| Crystal | Symmetry | Method | Result |
|---|---|---|---|
| SrN6 | Fddd | PET-OMat-S (machine-learned potential) | cell volume V 874.9 Å³; number of atoms in the cell 56 |
| Sc3InO6 | Ia-3 | r2SCAN | cell volume V (Z = 8) 976.8 Å³ |
| La2Pd9In | Cmmm | r2SCAN | cell volume V (24 atoms) 454.3 Å³; volume per atom 18.93 Å³ |
| YScIr3Al | R3m | r2SCAN | cell volume V (hexagonal axes, Z = 3) 308.3 Å³ |
| ordered InP0.5As0.5 | Pmn2_1 | PET-OMat-S (machine-learned potential) | cell volume V 224.0 Å³; number of atoms in the cell 8 |
| Na4ZnUO6 | P3_112 | r2SCAN | cell volume V 440.3 Å³; number of atoms in the cell 36 |
| Sc2Zr3N4 | P-3m1 | r2SCAN+rVV10 | cell volume V 117.5 Å³; number of formula units Z 1; volume per atom 13.05 Å³ |
| RbSr2F6 | Fmmm | r2SCAN | cell volume V 644.8 Å³; number of formula units Z 4 |
| Mo2Rh3Ni | P-6m2 | PBEsol | cell volume V 81.95 Å³; number of atoms in the cell 6 |
| LaRh3B | Pm-3m | PET-OMAD-S (machine-learned potential) | cell volume V 76.10 Å³; number of atoms in the cell 5 |
| SnWO5 | I4mm | revTPSS | cell volume V 267.3 Å³; number of atoms in the cell 14 |
| BiInTe | P-3m1 | r2SCAN+rVV10 | cell volume V (Z = 2) 219.4 Å³ |
| Zr4Nb2C3Bi3 | C2/c | r2SCAN | cell volume V (Z = 4) 869.8 Å³ |
| C22H32S4 | P-1 | r2SCAN+rVV10 | cell volume V 506.3 Å³; number of atoms in the cell 58; volume per atom 8.730 Å³ |
| Ru3Ni | Cmc2_1 | PBE | cell volume V (16 atoms) 210.4 Å³ |
| Ga5AlP6 | P3m1 | PBE | cell volume V 254.9 Å³; number of formula units Z 1 |
| Pt5InAl4 | P4/mmm | r2SCAN | cell volume V 151.2 Å³; number of atoms in the cell 10; volume per atom 15.12 Å³ |
| PtNi6Cu | P4/mmm | MACE-MPA-0 (machine-learned potential) | cell volume V (Z = 1) 93.62 Å³ |
| Ba3FeSn2O9 | P-3m1 | MS1 | cell volume V 205.3 Å³; number of atoms in the cell 15 |
| C11H7NO6 | P-1 | r2SCAN+rVV10 | cell volume V 489.0 Å³; number of atoms in the cell 50; volume per atom 9.780 Å³ |
| TaZnGa2 | P4/mmm | r2SCAN | cell volume V (4 atoms) 61.10 Å³ |
| KY(CO3)2 | R-3 | r2SCAN+rVV10 | cell volume V (hexagonal axes) 411.3 Å³; number of atoms in the cell 30 |
| CeCu2Cl6 | R3 | r2SCAN+rVV10 | cell volume V (hexagonal axes) 661.8 Å³; number of formula units Z 3 |
| In2Se2S | I41md | HSEsol | cell volume V 659.6 Å³; number of formula units Z 4; volume per atom 32.98 Å³ |
| BeCu2GeS4 | I-4 | PBEsol | cell volume V (Z = 2) 269.1 Å³; volume per atom 16.82 Å³ |
| K2Mn(SO4)2·2H2O | P-1 | PBE0 | cell volume V (Z = 2) 464.0 Å³ |
| In4SnSe3S | Pa-3 | r2SCAN+rVV10 | cell volume V (72 atoms) 2016 Å³ |
| Pd5Cu4Ga | P4/mmm | r2SCAN | cell volume V (Z = 1) 134.1 Å³ |
| MnTe | F-43m | PET-OMat-S (machine-learned potential) | cell volume V (Z = 4) 260.0 Å³; volume per atom 32.50 Å³ |
| ordered Ga0.5Al0.5Sb | P3m1 | LDA | cell volume V 112.3 Å³; number of atoms in the cell 4; volume per atom 28.08 Å³ |
| KLiCu2Si4O10F2 | C2/m | r2SCAN+U | cell volume V 474.4 Å³; number of formula units Z 2 |
| TiCo6Si5Ge | P-6m2 | PBE | cell volume V 155.5 Å³; number of atoms in the cell 13 |